Compound & Symmetry & Case & Method & Result \\
\hline
In2SeS & P3m1 & sheet, 3 layers & MACE-MPA-0+D3(BJ) (machine-learned potential) & energy of cleavage 0.29 J/m2 \\
tetragonal Mn4 N1 Na4 P3 & P4mm & - & r2SCAN & volumetric mass density 3.28 g/cm^3; formation energy with respect to competing phases 49 meV atom⁻¹; E_coh per atom 3.28 eV/atom \\
rhombohedral Pb1 S1 Se1 Sn1 & R3m & neutral selenium on the tin site, supercell size: 28 atoms & PBE0@PBE & calculated max. energy gap near EF 1.303 eV; calculated highest occupied to lowest unoccupied eigenvalue gap 1.303 eV \\
B3 ZnO & - & biaxially strained by -2% in the (111) plane & Tersoff (force field) & strain energy 6.710 meV atom⁻¹; average in-plane stress (tensile positive) -4.636 GPa \\